crystal; space group; method; result
Nb6As5P; P-62m; MS0; "conventional cell volume (Z = 1) 204.1 Å³; volume per atom 17.01 Å³"
Mo5RuPtAl; Pmm2; BEEF-vdW; "volume of the unit cell 123.3 Å³; number of formula units Z 1; volume per atom 15.41 Å³"
SnTiO2Se; Pmm2; DFT (PBE); conventional cell volume (5 atoms) 95.36 Å³
KNaBeF4; P63; DFT (PBEsol); cell volume (14 atoms) 215.1 Å³
BaAgP; I41md; vdW-DF2; unit-cell volume (Z = 4) 346.8 Å³
W4S2Se5Te; P3m1; DFT (LDA); "unit cell volume 233.7 Å³; number of formula units Z 1"
MoAl; P4/nmm; hybrid DFT (HSE06); "conventional cell volume 60.41 Å³; number of formula units Z 2; volume per atom 15.10 Å³"
Fe4Ir3Al; P21/m; DFT (r2SCAN); "unit cell volume (Z = 2) 210.1 Å³; volume per atom 13.13 Å³"
InGa; Pm-3m; DFT (r2SCAN); "unit cell volume 44.94 Å³; number of atoms in the cell 2; volume per atom 22.47 Å³"
dizirconium silicide; I4/mcm; MACE-MPA-0 (machine-learned potential); "conventional cell volume 232.1 Å³; number of formula units Z 4"
CsYHgTe3; Cmcm; DFT (r2SCAN); "unit cell volume 915.1 Å³; number of atoms in the cell 24; volume per atom 38.13 Å³"
ordered Mg0.5Cd0.5Te; I-42d; DFT (r2SCAN); "volume of the conventional unit cell 552.0 Å³; number of atoms in the cell 16"
Sr3CdPb2; P-3m1; DFT (r2SCAN); "unit cell volume 202.4 Å³; number of formula units Z 1"
Zr5VSb3; P63/mcm; DFT (r2SCAN); "cell volume 382.9 Å³; number of formula units Z 2"
PdSi2; Pnnm; DFT (r2SCAN); "volume of the unit cell 94.99 Å³; number of atoms in the cell 6; volume per atom 15.83 Å³"
Hf4CoP; I422; hybrid DFT (HSE06); "cell volume 212.5 Å³; number of atoms in the cell 12"